DFT results

At the r²SCAN and PBEsol+U level, PdCrSnO6 (P42nm) shows a largest longitudinal piezoelectric stress constant of 0.45 C/m2, a max. longitudinal piezo coefficient d of 2.4 pC/N, a largest shear piezoelectric modulus d of 6.2 pC/N, a magnitude of the hydrostatic piezoelectric coefficient dh of 0.2 pC/N, a longitudinal g_max of 10.9 mV m/N and a largest squared thickness coupling factor of 0.3 %. According to r²SCAN, CsVO2(SeO3) (P21) has a largest longitudinal piezoelectric stress constant of 0.10 C/m2, a magnitude of the hydrostatic piezoelectric coefficient dh of 0.6 pC/N, a largest squared thickness coupling factor of 0.3 %, a maximum thickness-shear-mode (TSM) coupling coefficient k² of 0.5 %, a maximum effective transverse piezoelectric coefficient e31,f of 0.13 C/m2 and a (e31,f²/ε)_max of 0.24 GPa. At the r²SCAN level, monoclinic Cu2GeS3 (Cc) shows a largest longitudinal piezoelectric stress constant of 0.24 C/m2, a max. longitudinal piezo coefficient d of 2.0 pC/N, a largest shear piezoelectric modulus d of 2.5 pC/N, a magnitude of the hydrostatic piezoelectric coefficient dh of 1.4 pC/N, a longitudinal g_max of 14.1 mV m/N and a largest squared thickness coupling factor of 0.3 %. According to r²SCAN+rVV10 and r²SCAN, Zn3In2Te6 (R3) has a largest longitudinal piezoelectric stress constant of 0.16 C/m2, a max. longitudinal piezo coefficient d of 4.3 pC/N, a largest shear piezoelectric modulus d of 8.0 pC/N, a magnitude of the hydrostatic piezoelectric coefficient dh of 0.7 pC/N, a longitudinal g_max of 42.6 mV m/N and a largest squared thickness coupling factor of 0.4 %. According to r²SCAN, NaBa4CuO4(CO3)2 (I-42m) has a largest longitudinal piezoelectric stress constant of 0.61 C/m2 and a magnitude of the hydrostatic piezoelectric coefficient dh of 0.0 pC/N. At the r²SCAN+U and HSE06 level, MnHfSnO6 (P42nm) shows a largest longitudinal piezoelectric stress constant of 0.13 C/m2, a max. longitudinal piezo coefficient d of 0.6 pC/N, a largest shear piezoelectric modulus d of 0.9 pC/N, a magnitude of the hydrostatic piezoelectric coefficient dh of 0.3 pC/N, a longitudinal g_max of 3.8 mV m/N and a largest squared thickness coupling factor of 0.0 %. According to r²SCAN, Zn2GeSe4 (I-4) has a largest longitudinal piezoelectric stress constant of 0.10 C/m2, a max. longitudinal piezo coefficient d of 1.4 pC/N, a largest shear piezoelectric modulus d of 2.8 pC/N, a magnitude of the hydrostatic piezoelectric coefficient dh of 0.0 pC/N, a longitudinal g_max of 15.5 mV m/N and a largest squared thickness coupling factor of 0.1 %. At the r²SCAN level, CaMg2MoN4 (Pmn21) shows a largest longitudinal piezoelectric stress constant of 1.19 C/m2, a max. longitudinal piezo coefficient d of 15.7 pC/N, a largest shear piezoelectric modulus d of 19.4 pC/N, a magnitude of the hydrostatic piezoelectric coefficient dh of 4.0 pC/N, a longitudinal g_max of 124 mV m/N and a largest squared thickness coupling factor of 8.8 %.